Calculations on Ru₂P (No. 62) with r²SCAN yield a g(EF) of 0.67 per eV per atom.

Calculations on Y₄AgGa₃ (No. 123) with r²SCAN yield a g(EF) of 0.51 per eV per atom.

With r²SCAN, we obtain for Mg₃HfZr₃ (No. 176) a g(EF) of 0.75 per eV per atom.

Calculations on TbNi2Sb2 (P4/nmm) with r²SCAN yield a g(EF) of 0.39 per eV per atom.

Calculations on Mg₄Pd₂Au₃ (No. 12) with r²SCAN yield a g(EF) of 0.25 per eV per atom.

With r²SCAN, we obtain for Y₂Ta₄Zn₃N₃ (No. 15) a g(EF) of 0.45 per eV per atom.

Calculations on V₃CrIn₂C₂ (No. 156) with r²SCAN yield a g(EF) of 0.39 per eV per atom.

Calculations on Hf₆SiBi₂ (No. 189) with r²SCAN yield a g(EF) of 0.49 per eV per atom.

Calculations on Ca₂Sc₃S₆ (No. 12) with r²SCAN yield a g(EF) of 0.30 per eV per atom.

Calculations on TaIrB (Pmma) with r²SCAN yield a g(EF) of 0.33 per eV per atom.

With r²SCAN, we obtain for Ca₂Ce₃PuN₆ (No. 12) a g(EF) of 0.80 per eV per atom.

Calculations on TiTaP₂ (No. 164) with r²SCAN yield a g(EF) of 0.67 per eV per atom.

With r²SCAN, we obtain for AgAuZn3 (Cmcm) a g(EF) of 0.26 per eV per atom.

With r²SCAN, we obtain for Ca₅LaTl₆ (No. 65) a g(EF) of 0.50 per eV per atom.

Calculations on CsV₅Se₈ (No. 12) with r²SCAN yield a g(EF) of 0.22 per eV per atom.

Calculations on YNi2Al (Pmmn) with r²SCAN yield a g(EF) of 0.61 per eV per atom.

With r²SCAN, we obtain for ScMgRuCu (F-43m) a g(EF) of 0.25 per eV per atom.

With r²SCAN, we obtain for Fe₇Co₄Ga (No. 2) a g(EF) of 0.42 per eV per atom.

With r²SCAN, we obtain for ZrMoFe4 (F-43m) a g(EF) of 0.80 per eV per atom.

Calculations on YMg5Au2 (Immm) with r²SCAN yield a g(EF) of 0.47 per eV per atom.

With r²SCAN, we obtain for Pt₅InAs (No. 123) a g(EF) of 0.14 per eV per atom.

Calculations on Zr₂PTe₂ (No. 166) with r²SCAN+rVV10 yield a g(EF) of 0.34 per eV per atom.

With r²SCAN, we obtain for Sc₆InGa₅ (No. 71) a g(EF) of 0.44 per eV per atom.

With r²SCAN, we obtain for ZrPd₇Au₄ (No. 2) a g(EF) of 0.36 per eV per atom.